DFT-HSE06 gives LiSr2AuO4 (P4/mmm, no. 123) (+2% equibiaxial strain in (001), other strain components zero) a mean distance to the nearest neighbour of 2.194 Å, a shortest distance from Li to its first shell of neighbours of 2.097 Å and a longest distance from Li to its first shell of neighbours of 2.097 Å.
DFT-PBEsol gives a (100)-oriented surface of Au6AgIn2 (P42/mnm, no. 136) (film thickness 4.4 Å) a mean distance to the nearest neighbour of 2.809 Å, a distance between the film's outermost nuclei of 3.103 Å and a shortest distance between two atoms of 2.795 Å.
HSE06+D3 predicts that C7H7ClO4 (P-1) (+4.5% biaxial strain in the (010) plane, other dimensions held) has a mean distance to the nearest neighbour of 1.146 Å, a shortest distance from Cl to its first shell of neighbours of 1.722 Å and a longest distance from Cl to its first shell of neighbours of 1.722 Å.
DFT-PBEsol gives a (100) film of LaAu2ZnAl (about 8 Å thick, with Si for the outermost Al) a mean distance to the nearest neighbour of 2.625 Å, a height between the outermost atoms of 6.256 Å and a distance from a replaced site to the nearest atom of the rest of the film of 2.409 Å.
DFT-r2SCAN gives VCo2Zn (P4/mmm, no. 123) (+1.5% shear, axes [110] and [001]) a mean distance to the nearest neighbour of 2.422 Å, a shortest distance from Zn to its first shell of neighbours of 2.493 Å and a longest distance from Zn to its first shell of neighbours of 2.888 Å.
DFT-r2SCAN predicts that SrAg5 (F-43m, no. 216) (keeping the LaAg5 lattice) has a mean distance to the nearest neighbour of 2.939 Å and a mean distance from the Sr site to its 16 nearest neighbours of 3.308 Å.
DFT-PBEsol gives a (100)-oriented surface of FeRh2Co (I-4m2, no. 119) (film thickness 5.5 Å) a mean distance to the nearest neighbour of 2.548 Å, a distance between the film's outermost nuclei of 3.599 Å and a shortest distance between two atoms of 2.528 Å.
DFT-r2SCAN predicts that a (111)-oriented surface of MoZn3 (Pm-3m, no. 221) (film thickness 11.0 Å) has a mean distance to the nearest neighbour of 2.639 Å, a distance between the film's outermost nuclei of 9.075 Å and a shortest distance between two atoms of 2.586 Å.